First-principles data

AgBaPS₄ (No. 82); r2SCAN+rVV10; energy spacing of the two uppermost valence bands 0.36 eV
C₂₀H₁₈F₈I₂N₄O₂ (No. 2); r2SCAN+rVV10; energy spacing of the two uppermost valence bands 0.06 eV
CdBaOSe (No. 186); r2SCAN+rVV10; energy spacing of the two uppermost valence bands 0.00 eV
HgCu₂I₂Cl₂ (No. 3); r2SCAN+rVV10; energy spacing of the two uppermost valence bands 0.00 eV
C₁₂H₁₁NO₃ (No. 7); r2SCAN+rVV10; energy spacing of the two uppermost valence bands 0.00 eV
C28H46Li2N4 (P-1); r2SCAN+rVV10; energy spacing of the two uppermost valence bands 2.69 eV
HgMgS₂ (No. 8); r2SCAN; energy spacing of the two uppermost valence bands 0.00 eV
Rb₅OIBr₂ (No. 71); r2SCAN+rVV10; energy spacing of the two uppermost valence bands 0.50 eV
cryolite-type sodium hexafluoroscandate; r2SCAN; energy spacing of the two uppermost valence bands 0.00 eV
ScAgSrSe₃ (No. 12); r2SCAN; energy spacing of the two uppermost valence bands 0.54 eV
C₁₀H₈O₂ (No. 4); r2SCAN+rVV10; energy spacing of the two uppermost valence bands 0.00 eV
C₁₂H₁₄Cl₂N₂O₈ (No. 2); r2SCAN+rVV10; energy spacing of the two uppermost valence bands 0.00 eV
MgBi₄O₈ (No. 1); r2SCAN; energy spacing of the two uppermost valence bands 0.29 eV
TiDyO₃Cl (No. 12); r2SCAN; energy spacing of the two uppermost valence bands 0.07 eV
PtHgTeO₆ (No. 163); r2SCAN; energy spacing of the two uppermost valence bands 0.00 eV
Sn₂TiBa₃O₉ (No. 164); r2SCAN; energy spacing of the two uppermost valence bands 0.00 eV
Zn₂SrCl₆ (No. 15); r2SCAN+rVV10; energy spacing of the two uppermost valence bands 0.01 eV
C₁₂H₁₅NO₅S (No. 4); r2SCAN+rVV10; energy spacing of the two uppermost valence bands 0.11 eV
ScTm₂Tl₃Te₆ (No. 12); r2SCAN+rVV10; energy spacing of the two uppermost valence bands 0.91 eV
CaNa₄Si₂Te₆ (No. 5); r2SCAN+rVV10; energy spacing of the two uppermost valence bands 0.01 eV
MgXe₂F₁₆As₂ (No. 55); r2SCAN+rVV10; energy spacing of the two uppermost valence bands 0.00 eV
C9H18N2O3S (P-1); r2SCAN+rVV10; energy spacing of the two uppermost valence bands 0.00 eV